compound, space group, system, method, remark, result
molybdic oxide, Cmcm, CB electrons, r²SCAN + SOC, -, thermoelectric power (TEP) at 900 K with doping of 1e+18 per cubic centimetre -719 μV K⁻¹; thermoelectric power (TEP) at 900 K with doping of 1e+19 per cubic centimetre -521 μV K⁻¹; thermoelectric power (TEP) at 900 K with doping of 1e+20 per cubic centimetre -324 μV K⁻¹; thermoelectric power (TEP) at 900 K with doping of 1e+21 per cubic centimetre -133 μV K⁻¹
CaY2S4, Pnma, p-type carriers, r²SCAN + SOC, -, thermoelectric power (TEP) at 900 K with doping of 1e+18 per cubic centimetre 654 μV K⁻¹; thermoelectric power (TEP) at 900 K with doping of 1e+19 per cubic centimetre 456 μV K⁻¹; thermoelectric power (TEP) at 900 K with doping of 1e+20 per cubic centimetre 262 μV K⁻¹; thermoelectric power (TEP) at 900 K with doping of 1e+21 per cubic centimetre 97 μV K⁻¹
Hg2P2O7·2H2O, P-1, CB electrons, r²SCAN + SOC, -, thermoelectric power (TEP) at 900 K with doping of 1e+18 per cubic centimetre -553 μV K⁻¹; thermoelectric power (TEP) at 900 K with doping of 1e+19 per cubic centimetre -356 μV K⁻¹; thermoelectric power (TEP) at 900 K with doping of 1e+20 per cubic centimetre -171 μV K⁻¹
B3 zinc monoxide, -, CB electrons, HSE06 + SOC, -, thermoelectric power (TEP) at 900 K with doping of 1e+18 per cubic centimetre -458 μV K⁻¹; thermoelectric power (TEP) at 900 K with doping of 1e+19 per cubic centimetre -264 μV K⁻¹; thermoelectric power (TEP) at 900 K with doping of 1e+20 per cubic centimetre -103 μV K⁻¹
Sr3AlHO4, I4/mcm, p-type carriers, r²SCAN + SOC, -, thermoelectric power (TEP) at 900 K with doping of 1e+18 per cubic centimetre 816 μV K⁻¹; thermoelectric power (TEP) at 900 K with doping of 1e+19 per cubic centimetre 617 μV K⁻¹; thermoelectric power (TEP) at 900 K with doping of 1e+20 per cubic centimetre 419 μV K⁻¹; thermoelectric power (TEP) at 900 K with doping of 1e+21 per cubic centimetre 221 μV K⁻¹
AgPt2S4, P2/m, p-type carriers, HSE06 + SOC, -, thermoelectric power (TEP) at 900 K with doping of 1e+18 per cubic centimetre 608 μV K⁻¹; thermoelectric power (TEP) at 900 K with doping of 1e+19 per cubic centimetre 450 μV K⁻¹; thermoelectric power (TEP) at 900 K with doping of 1e+20 per cubic centimetre 260 μV K⁻¹; thermoelectric power (TEP) at 900 K with doping of 1e+21 per cubic centimetre 112 μV K⁻¹
Ba3YB9O18, P6_3/m, p-type carriers, HSE06 + SOC, "The holes are so heavy that they may hop rather than move in bands, which the calculation assumes", thermoelectric power (TEP) at 900 K with doping of 1e+18 per cubic centimetre 779 μV K⁻¹; thermoelectric power (TEP) at 900 K with doping of 1e+19 per cubic centimetre 580 μV K⁻¹; thermoelectric power (TEP) at 900 K with doping of 1e+20 per cubic centimetre 382 μV K⁻¹; thermoelectric power (TEP) at 900 K with doping of 1e+21 per cubic centimetre 181 μV K⁻¹
barium hydride bromide, P4/nmm, p-type carriers, r²SCAN + SOC, -, thermoelectric power (TEP) at 900 K with doping of 1e+18 per cubic centimetre 699 μV K⁻¹; thermoelectric power (TEP) at 900 K with doping of 1e+19 per cubic centimetre 501 μV K⁻¹; thermoelectric power (TEP) at 900 K with doping of 1e+20 per cubic centimetre 306 μV K⁻¹; thermoelectric power (TEP) at 900 K with doping of 1e+21 per cubic centimetre 140 μV K⁻¹
Ag2CuAsS4, I-4, CB electrons, HSE06 + SOC, -, thermoelectric power (TEP) at 900 K with doping of 1e+18 per cubic centimetre -508 μV K⁻¹; thermoelectric power (TEP) at 900 K with doping of 1e+19 per cubic centimetre -321 μV K⁻¹; thermoelectric power (TEP) at 900 K with doping of 1e+20 per cubic centimetre -186 μV K⁻¹; thermoelectric power (TEP) at 900 K with doping of 1e+21 per cubic centimetre -99 μV K⁻¹
CuPt-ordered InGaAs2, R3m, electrons, r²SCAN + SOC, "The undoped crystal's own electrons and holes change the coefficient by 10 μV/K or more up to 10¹⁸ per cm³ at 600 K and up to 10¹⁹ at 900 K, and the second set's often at heavier doping and lower temperature too. Those values hang on the gap, and on giving electrons and holes the same relaxation time. r2SCAN usually makes a gap too narrow. HSE06 gives these bands a gap of 0.38 eV", thermoelectric power (TEP) at 900 K with doping of 1e+18 per cubic centimetre -88 μV K⁻¹; thermoelectric power (TEP) at 900 K with doping of 1e+19 per cubic centimetre -114 μV K⁻¹
bismuth oxysulphide, P-3m1, CB electrons, r²SCAN + SOC, -, thermoelectric power (TEP) at 900 K with doping of 1e+18 per cubic centimetre -725 μV K⁻¹; thermoelectric power (TEP) at 900 K with doping of 1e+19 per cubic centimetre -528 μV K⁻¹; thermoelectric power (TEP) at 900 K with doping of 1e+20 per cubic centimetre -337 μV K⁻¹; thermoelectric power (TEP) at 900 K with doping of 1e+21 per cubic centimetre -166 μV K⁻¹
PbTeO3, P41, holes, HSE06 + SOC, -, thermoelectric power (TEP) at 900 K with doping of 1e+18 per cubic centimetre 795 μV K⁻¹; thermoelectric power (TEP) at 900 K with doping of 1e+19 per cubic centimetre 596 μV K⁻¹; thermoelectric power (TEP) at 900 K with doping of 1e+20 per cubic centimetre 398 μV K⁻¹; thermoelectric power (TEP) at 900 K with doping of 1e+21 per cubic centimetre 201 μV K⁻¹
Zn3BeO4, Pmn21, electrons, r²SCAN + SOC, -, thermoelectric power (TEP) at 900 K with doping of 1e+18 per cubic centimetre -483 μV K⁻¹; thermoelectric power (TEP) at 900 K with doping of 1e+19 per cubic centimetre -288 μV K⁻¹; thermoelectric power (TEP) at 900 K with doping of 1e+20 per cubic centimetre -119 μV K⁻¹
SrMgGe2O6, C2/c, p-type carriers, HSE06 + SOC, "The holes are so heavy that they may hop rather than move in bands, which the calculation assumes", thermoelectric power (TEP) at 900 K with doping of 1e+18 per cubic centimetre 848 μV K⁻¹; thermoelectric power (TEP) at 900 K with doping of 1e+19 per cubic centimetre 650 μV K⁻¹; thermoelectric power (TEP) at 900 K with doping of 1e+20 per cubic centimetre 452 μV K⁻¹; thermoelectric power (TEP) at 900 K with doping of 1e+21 per cubic centimetre 253 μV K⁻¹
ferroelectric lithium metaniobate, -, p-type carriers, r²SCAN + SOC, -, thermoelectric power (TEP) at 900 K with doping of 1e+18 per cubic centimetre 921 μV K⁻¹; thermoelectric power (TEP) at 900 K with doping of 1e+19 per cubic centimetre 723 μV K⁻¹; thermoelectric power (TEP) at 900 K with doping of 1e+20 per cubic centimetre 525 μV K⁻¹; thermoelectric power (TEP) at 900 K with doping of 1e+21 per cubic centimetre 328 μV K⁻¹
Cu2MgSiSe2S2, C2, holes, HSE06 + SOC, -, thermoelectric power (TEP) at 900 K with doping of 1e+18 per cubic centimetre 781 μV K⁻¹; thermoelectric power (TEP) at 900 K with doping of 1e+19 per cubic centimetre 583 μV K⁻¹; thermoelectric power (TEP) at 900 K with doping of 1e+20 per cubic centimetre 387 μV K⁻¹; thermoelectric power (TEP) at 900 K with doping of 1e+21 per cubic centimetre 207 μV K⁻¹
Mg15ZnO16, P4/mmm, electrons, HSE06 + SOC, -, thermoelectric power (TEP) at 900 K with doping of 1e+18 per cubic centimetre -505 μV K⁻¹; thermoelectric power (TEP) at 900 K with doping of 1e+19 per cubic centimetre -309 μV K⁻¹; thermoelectric power (TEP) at 900 K with doping of 1e+20 per cubic centimetre -133 μV K⁻¹
Ag2BeSiSe4, I-4, p-type carriers, HSE06 + SOC, -, thermoelectric power (TEP) at 900 K with doping of 1e+18 per cubic centimetre 774 μV K⁻¹; thermoelectric power (TEP) at 900 K with doping of 1e+19 per cubic centimetre 576 μV K⁻¹; thermoelectric power (TEP) at 900 K with doping of 1e+20 per cubic centimetre 379 μV K⁻¹; thermoelectric power (TEP) at 900 K with doping of 1e+21 per cubic centimetre 188 μV K⁻¹
TiTeSe4, Imma, CB electrons, r²SCAN + SOC, "The undoped crystal's own electrons and holes change the coefficient by 10 μV/K or more up to 10¹⁸ per cm³ at 300 K, up to 10²⁰ at 600 K and up to 10²⁰ at 900 K, and the second set's often at heavier doping and lower temperature too. Those values, of which some even have their sign reversed, hang on the gap, and on giving electrons and holes the same relaxation time. r2SCAN usually makes a gap too narrow. HSE06 gives these bands a gap of 0.45 eV", thermoelectric power (TEP) at 900 K with doping of 1e+18 per cubic centimetre 93 μV K⁻¹; thermoelectric power (TEP) at 900 K with doping of 1e+19 per cubic centimetre 64 μV K⁻¹; thermoelectric power (TEP) at 900 K with doping of 1e+20 per cubic centimetre -192 μV K⁻¹; thermoelectric power (TEP) at 900 K with doping of 1e+21 per cubic centimetre -179 μV K⁻¹
2H-WS2, P63/mmc, holes, r²SCAN + SOC, "The undoped crystal's own electrons and holes change the coefficient by 10 μV/K or more up to 10¹⁸ per cm³ at 900 K, and the second set's often at heavier doping and lower temperature too. Those values hang on the gap, and on giving electrons and holes the same relaxation time. r2SCAN usually makes a gap too narrow. HSE06 gives these bands a gap of 1.51 eV", thermoelectric power (TEP) at 900 K with doping of 1e+18 per cubic centimetre 551 μV K⁻¹; thermoelectric power (TEP) at 900 K with doping of 1e+19 per cubic centimetre 390 μV K⁻¹; thermoelectric power (TEP) at 900 K with doping of 1e+20 per cubic centimetre 204 μV K⁻¹; thermoelectric power (TEP) at 900 K with doping of 1e+21 per cubic centimetre 83 μV K⁻¹
anhydrite (anhydrous calcium sulfate), -, p-type carriers, HSE06 + SOC, -, thermoelectric power (TEP) at 900 K with doping of 1e+18 per cubic centimetre 858 μV K⁻¹; thermoelectric power (TEP) at 900 K with doping of 1e+19 per cubic centimetre 660 μV K⁻¹; thermoelectric power (TEP) at 900 K with doping of 1e+20 per cubic centimetre 462 μV K⁻¹; thermoelectric power (TEP) at 900 K with doping of 1e+21 per cubic centimetre 266 μV K⁻¹
strontium zirconium selenide, Pnma, CB electrons, r²SCAN + SOC, "The undoped crystal's own electrons and holes change the coefficient by 10 μV/K or more up to 10¹⁹ per cm³ at 600 K and up to 10¹⁹ at 900 K, and the second set's often at heavier doping and lower temperature too. Those values hang on the gap, and on giving electrons and holes the same relaxation time. r2SCAN usually makes a gap too narrow. HSE06 gives these bands a gap of 0.69 eV", thermoelectric power (TEP) at 900 K with doping of 1e+18 per cubic centimetre -17 μV K⁻¹; thermoelectric power (TEP) at 900 K with doping of 1e+19 per cubic centimetre -193 μV K⁻¹; thermoelectric power (TEP) at 900 K with doping of 1e+20 per cubic centimetre -206 μV K⁻¹; thermoelectric power (TEP) at 900 K with doping of 1e+21 per cubic centimetre -61 μV K⁻¹
AlTi4N3, P63/mmc, electrons, r²SCAN + SOC, "The undoped crystal's own electrons and holes change the coefficient by 10 μV/K or more up to 10²¹ per cm³ at 300 K, up to 10²¹ at 600 K and up to 10²¹ at 900 K, and the second set's often at heavier doping and lower temperature too. Those values hang on the overlap, and on giving electrons and holes the same relaxation time. r2SCAN can close a real gap. HSE06 gives these bands no gap", thermoelectric power (TEP) at 900 K with doping of 1e+18 per cubic centimetre -42 μV K⁻¹; thermoelectric power (TEP) at 900 K with doping of 1e+19 per cubic centimetre -42 μV K⁻¹; thermoelectric power (TEP) at 900 K with doping of 1e+20 per cubic centimetre -44 μV K⁻¹; thermoelectric power (TEP) at 900 K with doping of 1e+21 per cubic centimetre -59 μV K⁻¹
lanthanum zirconium oxide, C2/m, CB electrons, r²SCAN + SOC, -, thermoelectric power (TEP) at 900 K with doping of 1e+18 per cubic centimetre -560 μV K⁻¹; thermoelectric power (TEP) at 900 K with doping of 1e+19 per cubic centimetre -363 μV K⁻¹; thermoelectric power (TEP) at 900 K with doping of 1e+20 per cubic centimetre -177 μV K⁻¹; thermoelectric power (TEP) at 900 K with doping of 1e+21 per cubic centimetre -47 μV K⁻¹